DFT results

[DFT (r2SCAN)] SnO2 in I-4 (remark: without LO-TO splitting): highest-frequency Γ mode without LO–TO splitting = 847 cm⁻¹; vs measured: SnO2 (rutile, P42/mnm): highest zone-centre phonon 777 cm⁻¹ (single crystal, B2g mode)
[r2SCAN+U+rVV10] BiCu2Cl6 in C2: occupation n_6s per Bi atom = 2.0, normalized first moment of the occupied Bi 6s projected density of states about the VBM = -9.56 eV, occupation n_6p per Bi atom = 1.8, occupation n_3d per Cu atom = 9.6, normalized first moment of the occupied Cu 3d projected density of states about the VBM = -2.50 eV, occupation n_3p per Cl atom = 5.5
[DFT (r2SCAN)] YPd2Zn5 in Immm: worst-axis resistivity scaling figure of merit ρ0 × λ = 16.4 ×10⁻¹⁶ Ω m²
[r2SCAN with HSE06 band edges] Al4GeO8 in C2/m, Ga(Ge) defect, in the growth that favours it most (remark: further charges may be stable): formation energy E_f of the defect with charge +1 for a Fermi level at the top of the valence band = 2.34 eV, formation energy E_f of the defect with charge 0 for a Fermi level at the top of the valence band = 1.39 eV, formation energy E_f of the defect with charge -1 for a Fermi level at the top of the valence band = 3.17 eV
[DFT (r2SCAN)] LaZn2Al2 in I4/mmm: formation energy = -0.45 eV per atom
[r2SCAN+rVV10] SnPbSeTe in P63mc (remark: without LO-TO splitting): highest-frequency Γ mode without LO–TO splitting = 192 cm⁻¹
[DFT (r2SCAN)] YRhGe3 in I4mm: occupation n_4d per Y atom = 2.0, occupied Y 4d band centre relative to EF = -3.09 eV, occupation n_4d per Rh atom = 8.4, occupied Rh 4d band centre relative to EF = -3.47 eV, occupation n_4s per Ge atom = 1.4, occupied Ge 4s band centre relative to EF = -8.93 eV
[DFT (r2SCAN)] K2PuF7 in C2/c: computed band-gap energy = 1.40 eV
[r2SCAN+rVV10] Ra4AsI5 in Immm: formation energy = -1.82 eV per atom
[DFT (r2SCAN)] delafossite AgScO2 in R-3m: κph,a (300 K, r2SCAN BTE) = 21.08 W/mK, lattice thermal conductivity along the b axis at 300 K (BTE, r2SCAN) = 21.08 W/mK, κL,c(300 K) from DFT (r2SCAN) + phonon BTE = 27.54 W/mK, Λ50 at 300 K (phonon BTE, r2SCAN) = 44.2 nm, r2SCAN-BTE orientationally averaged lattice thermal conductivity at 300 K in the isotopically pure limit = 23.36 W/mK, four-phonon contribution to the total scattering rate of heat-carrying phonons at 300 K (BTE, r2SCAN) = 16.7 %
[hybrid DFT (HSE06)] AuCu7 in Fm-3m, Cu(Au)⁰ defect, 32-atom cell: electronic density of states near the Fermi level (within about 0.4 eV) = 0.236 states/eV per atom
[r2SCAN+rVV10] InGaO3(11-20)/PdSe2(001): work of separation W_sep = 0.58 J m-2, closest atomic contact across the interface = 2.75 angstrom, interface dipole barrier = 0.45 eV
[DFT (r2SCAN)] Ba3Ni2Ga9 in Immm: ε2^inter(3 eV) = 13, ε2^inter(5 eV) = 7.0
[DFT (r2SCAN)] KSrPtO3 in C2/m: magnitude of the Pt spin magnetic moment with spin-orbit coupling = 0.23 μB, magnitude of the O spin magnetic moment with spin-orbit coupling = 0.10 μB
[DFT (r2SCAN)] Sc2Fe3Rh in P63/mmc: DOS at EF = 0.53 per eV per atom
[DFT (r2SCAN)] NiSi on Si(111), with segregated Pt: interface energy = 0.65 J m-2